Formula, Symmetry, Case, Theory, Result, experiment
Sr2NiCuP2, P-6m2, "(11-20) surface, 5.9 Å film", PBEsol+DMFT, electronic heat capacity coefficient γ 12.288 mJ/(mol K²), -
Mg2Ni2Al, Immm, -, r2SCAN, energy above hull 90 meV/atom; cohesive energy 3.54 eV/atom; states at Fermi level 0.44 per eV per atom; unenhanced Sommerfeld coefficient 5.15 mJ/(mol K²); density 4.24 g/cm³, -
BaPt2, P6/mmm, -, r2SCAN, energy above hull 17 meV/atom; cohesive energy 5.31 eV/atom; states at Fermi level 0.11 per eV per atom; unenhanced Sommerfeld coefficient 0.75 mJ/(mol K²); density 11.28 g/cm³; formation energy with spin-orbit coupling -0.803 eV/atom, -
Mo2B, "I4/m, no. 87", spin-orbit: if heavy, r²SCAN with the coupling to phonons, "Sommerfeld coefficient γ in r2SCAN, with any correction for spin-orbit coupling 8.02 mJ/(mol K²)", Mo2B (I4/mcm): Sommerfeld coefficient = 8.52 mJ/(mol K²)
Sc2NbGe2, P4/mbm, -, r2SCAN, energy above hull 99 meV/atom; cohesive energy 5.18 eV/atom; states at Fermi level 0.34 per eV per atom; unenhanced Sommerfeld coefficient 4.00 mJ/(mol K²); density 5.79 g/cm³, -
Al2PdFe2B2, "Cmmm, no. 65", -2.4% (001) biaxial strain, PBEsol+DMFT, electronic heat capacity coefficient γ 28.609 mJ/(mol K²), -
Al3PdNb2, "P63/mmc, no. 194", -, r2SCAN, energy above hull 0.0 meV/atom; cohesive energy 5.26 eV/atom; states at Fermi level 0.24 per eV per atom; unenhanced Sommerfeld coefficient 3.30 mJ/(mol K²); density 6.62 g/cm³, -
RuW3V6, "P21/m, no. 11", -, r2SCAN, energy above hull 20 meV/atom; cohesive energy 6.00 eV/atom; states at Fermi level 0.60 per eV per atom; unenhanced Sommerfeld coefficient 14.1 mJ/(mol K²); density 11.4 g/cm³; formation energy with spin-orbit coupling -0.167 eV/atom, -